Computed values

Task: estimate the r2SCAN+D4 result for V2O5 (I4/m).
Answer: density 2.84 g/cm³
When V2O5 (rhombic, Pmmn) is measured, the density is 3.357 g/cm³ (291 K).

Q: What does DFT-r2SCAN give for Nd2Co3Al9 (Cmcm)?
A: The density is 5.21 g/cm³, the energy above competing phases is 24 meV/atom and the states at Fermi level is 0.45 per eV per atom.

Q: What does DFT-r2SCAN give for ScNb5Cu3 (P4/nmm, #129)?
A: The density is 7.92 g/cm³, the energy above competing phases is 34 meV/atom, the cohesive energy is 5.37 eV/atom and the states at Fermi level is 0.84 per eV per atom.

Q: What does r2SCAN+rVV10 give for YSc3O6 (P2_1/m, #11)?
A: The density is 4.65 g/cm³, the energy above competing phases is 29 meV/atom and the cohesive energy is 7.30 eV/atom.

Q: What does DFT-r2SCAN give for Li2Sn2Te3 (P-3m1)?
A: The density is 5.19 g/cm³, the energy above competing phases is 72 meV/atom and the cohesive energy is 2.95 eV/atom.

Q: What does r2SCAN+rVV10 give for Ba3GaTe4Cl (I4/mcm, #140)?
A: The density is 5.45 g/cm³, the energy above competing phases is 32 meV/atom and the cohesive energy is 4.11 eV/atom.

Task: estimate the DFT-r2SCAN result for Cu2MnGeSe4 (Pmn2_1, #31).
Answer: density 5.31 g/cm³, energy above competing phases 12 meV/atom and cohesive energy 3.58 eV/atom
In the lab, it shows a density of 5.29 g/cm³ (orthorhombic, calculated from lattice parameters).

Q: What does r2SCAN+rVV10 give for Zn4P6ON12 (I-43m)?
A: The density is 4.09 g/cm³, the energy above competing phases is -8 meV/atom and the cohesive energy is 4.58 eV/atom.